compound, space group, system, method, result, observed
HgTa2O6, "Cmc21, #36", -, PBE, density 9.19 g/cm³; energy above competing phases 49 meV/atom; cohesive energy 6.14 eV/atom, -
ordered In0.25Ga0.5Al0.25P, "P-4m2, #115", -, PET-OMAD-S (machine-learned potential), mean lattice thermal conductivity at 300 K 29.14 W/(m K); lattice thermal conductivity across the c axis at 300 K 33.29 W/(m K); lattice thermal conductivity along the c axis at 300 K 20.84 W/(m K); mean lattice thermal conductivity at 300 K with a single isotope of each element 29.70 W/(m K), -
β1-Cu3Al, Fm-3m, at 20 GPa, PBEsol, volume 10.8 Å³/atom, -
molybdenum phosphide, "P-6m2, #187", -, r2SCAN, density 7.31 g/cm³; cohesive energy 5.22 eV/atom; states at Fermi level 0.369 per eV per atom, "density = 7.34 g/cm³ (hexagonal, 298 K)"